First-principles data

Crystal  Method  Result
Cu/Nb  DFT-r2SCAN  interface energy 0.506 J/m²; work of separation 3.27 J/m²
interface between Hf5Si3 and InP (001)  DFT-r2SCAN  interface energy -0.20 J/m²
CuAl2 on AlN(0001)  DFT-r2SCAN  interface energy 1.48 J/m²
VB2 on c-BN(110)  DFT-r2SCAN  interface energy 3.46 J/m²
interface between Ti2AlC and CdSe (000-1)  DFT-r2SCAN  interface energy -0.668 J/m²
interface between BaSi and Si (001), with P segregation  DFT-r2SCAN  interface energy 0.08 J/m²
interface between HfSi2 and Si (111), with Ti segregation  DFT-r2SCAN  interface energy 0.77 J/m²
interface between GdSi2 and Si (110)  DFT-r2SCAN  interface energy 0.78 J/m²
interface between TiC and BeTe (110)  DFT-r2SCAN  interface energy 0.603 J/m²
interface between VPd3 and GaSb (001)  DFT-r2SCAN  interface energy -0.12 J/m²
WNi4 on GaP(001)  DFT-r2SCAN  interface energy 0.37 J/m²
TiCu on GaN(0001)  DFT-r2SCAN  interface energy 0.44 J/m²